Simulation summary

At the r2SCAN with spin–orbit coupling level, CaMgSn (Pnma) (remark: The undoped crystal's own electrons and holes change the coefficient by 10 μV/K or more up to 10²⁰ per cm³ at 300 K, up to 10²⁰ at 600 K and up to 10²⁰ at 900 K, and the second set's often at heavier doping and lower temperature too. Those values, of which some even have their sign reversed, hang on the overlap, and on giving electrons and holes the same relaxation time. r2SCAN can close a real gap. HSE06 gives these bands no gap) shows an undoped c-axis Seebeck coefficient at 300 K of -72 uV/K, an undoped c-axis Seebeck coefficient at 600 K of -66 uV/K and an undoped c-axis Seebeck coefficient at 900 K of -53 uV/K. At the r2SCAN with spin–orbit coupling level, ZnRh2Se4 (Fd-3m) (remark: The undoped crystal's own electrons and holes change the coefficient by 10 μV/K or more up to 10¹⁹ per cm³ at 600 K and up to 10²⁰ at 900 K, and the second set's often at heavier doping and lower temperature too. Those values, of which some even have their sign reversed, hang on the gap, and on giving electrons and holes the same relaxation time. r2SCAN usually makes a gap too narrow. HSE06 gives these bands a gap of 1.17 eV) shows a Seebeck coefficient S of the undoped material at 300 K of -736 uV/K, a Seebeck coefficient S of the undoped material at 600 K of -421 uV/K and a Seebeck coefficient S of the undoped material at 900 K of -327 uV/K. At the HSE06 with spin–orbit coupling level, HfGeSe (P4/nmm) shows a Seebeck coefficient S of the undoped material at 300 K of 14 uV/K, a Seebeck coefficient S of the undoped material at 600 K of 19 uV/K and a Seebeck coefficient S of the undoped material at 900 K of 23 uV/K. According to r2SCAN with spin–orbit coupling, chalcopyrite CuInSe$_{2}$ (remark: The undoped crystal's own electrons and holes change the coefficient by 10 μV/K or more up to 10¹⁹ per cm³ at 300 K, up to 10²⁰ at 600 K and up to 10²⁰ at 900 K, and the second set's often at heavier doping and lower temperature too. Those values, of which some even have their sign reversed, hang on the gap, and on giving electrons and holes the same relaxation time. r2SCAN can close a real gap) has an intrinsic a-axis thermopower at 300 K of -66 uV/K, an intrinsic a-axis thermopower at 600 K of -68 uV/K, an intrinsic a-axis thermopower at 900 K of -61 uV/K, an undoped c-axis Seebeck coefficient at 300 K of -60 uV/K, an undoped c-axis Seebeck coefficient at 600 K of -61 uV/K and an undoped c-axis Seebeck coefficient at 900 K of -51 uV/K. According to HSE06 with spin–orbit coupling, orthorhombic antiperovskite Ca$_{3}$SiO (Pnma) has an undoped c-axis Seebeck coefficient at 600 K of 46 uV/K and an undoped c-axis Seebeck coefficient at 900 K of 59 uV/K. At the r2SCAN with spin–orbit coupling level, HoBi$_{2}$O$_{4}$Br (P4/mmm) shows a Seebeck coefficient S of the undoped material at 900 K of -534 uV/K. According to HSE06 with spin–orbit coupling, Hg$_{3}$CdS$_{4}$ (I$\bar{4}$2m) has a Seebeck coefficient S of the undoped material at 600 K of -485 uV/K and a Seebeck coefficient S of the undoped material at 900 K of -302 uV/K. At the HSE06 with spin–orbit coupling level, Bi$_{2}$O$_{2}$S (I4/mmm) shows an intrinsic a-axis thermopower at 900 K of -252 uV/K and an undoped c-axis Seebeck coefficient at 900 K of -588 uV/K. At the HSE06 with spin–orbit coupling level, monoclinic Cu2GeS3 (Cc) shows a Seebeck coefficient S of the undoped material at 600 K of -443 uV/K and a Seebeck coefficient S of the undoped material at 900 K of -220 uV/K. At the HSE06 with spin–orbit coupling level, Sn$_{2}$TeS$_{6}$ (P$\bar{3}$1m) shows a Seebeck coefficient S of the undoped material at 900 K of -227 uV/K. According to r2SCAN with spin–orbit coupling, Yb2CdSb2 (Cmc21) (remark: The undoped crystal's own electrons and holes change the coefficient by 10 μV/K or more up to 10²¹ per cm³ at 300 K, up to 10²¹ at 600 K and up to 10²¹ at 900 K, and the second set's often at heavier doping and lower temperature too. Those values, of which some even have their sign reversed, hang on the overlap, and on giving electrons and holes the same relaxation time. r2SCAN can close a real gap. HSE06 gives these bands no gap; The holes are so heavy that they may hop rather than move in bands, which the calculation assumes) has an undoped c-axis Seebeck coefficient at 300 K of -59 uV/K, an undoped c-axis Seebeck coefficient at 600 K of -98 uV/K and an undoped c-axis Seebeck coefficient at 900 K of -104 uV/K.